At the HSE06 level, SrCeN2 [R-3m, No. 166] shows a theoretical bandgap energy of 2.1 eV.

According to r2SCAN, Ba2PdO3 [Immm, No. 71] (remark: has imaginary modes; may be too low, without LO-TO splitting) has a highest phonon frequency ω_max of 660 cm-1.

At the MACE-MPA-0 (machine-learned potential) level, MgCdCoAs2O8 [P1] (+1.6% biaxial strain in the (001) plane, other dimensions held) shows a strain energy Es of 3.811 meV per atom and a ⟨σ∥⟩ (tension positive) of 2.749 GPa.

At the r2SCAN level, CaPtSi [Pnma, No. 62] shows an atomic volume of 19 Å³ per atom.